Task: estimate the DFT-r2SCAN result for ZrCu₃LiSe₄ (space group P4̄3m).
Answer: volume of the conventional unit cell (Z = 1) 196.3 Å³

Q: What does DFT-r2SCAN give for Sc₅S₆ (space group C2/m)?
A: The volume of the conventional unit cell is 418.9 Å³, the number of atoms in the cell is 22 and the volume per atom is 19.04 Å³.

Q: What does PBEsol+D3(BJ) give for CuSi2P3 (space group Imm2)?
A: The volume of the conventional unit cell (Z = 2) is 206.3 Å³.

Task: estimate the PET-OMat-S (machine-learned potential) result for Ge₂Si (space group C2/m).
Answer: volume of the conventional unit cell (Z = 4) 270.5 Å³

Task: estimate the DFT-r2SCAN result for Ti6Sn2C5 (space group R-3m).
Answer: volume of the conventional unit cell (hexagonal axes, 39 atoms) 498.8 Å³ and volume per atom 12.79 Å³

Task: estimate the DFT (LDA) result for Al₃GaInAs₅ (space group R3m).
Answer: volume of the conventional unit cell (hexagonal axes) 699.5 Å³ and number of atoms in the cell 30

Task: estimate the r2SCAN+rVV10 result for Sn₂SeTe (space group Pmn2₁).
Answer: volume of the conventional unit cell (8 atoms) 238.9 Å³

Q: What does SevenNet-l3i5+D3(BJ) (machine-learned potential) give for PdCs₂S₂ (space group Immm)?
A: The volume of the conventional unit cell is 288.1 Å³ and the number of atoms in the cell is 10.

Task: estimate the DFT-PBEsol result for ZnMg₄S₂Te₃ (space group Imm2).
Answer: volume of the conventional unit cell 551.3 Å³, number of formula units Z 2 and volume per atom 27.56 Å³

Q: What does PET-MAD-S 1.6 (machine-learned potential) give for TaAgK₂S₄ (space group Fddd)?
A: The volume of the conventional unit cell (64 atoms) is 1786 Å³ and the volume per atom is 27.90 Å³.

Task: estimate the r2SCAN+rVV10 result for Ba₄Si₃Br₂ (space group P2₁/c).
Answer: volume of the conventional unit cell (Z = 4) 1145 Å³ and volume per atom 31.80 Å³

Task: estimate the DFT-r2SCAN result for Mo8Si15P (space group P4mm).
Answer: volume of the conventional unit cell (24 atoms) 320.2 Å³ and volume per atom 13.34 Å³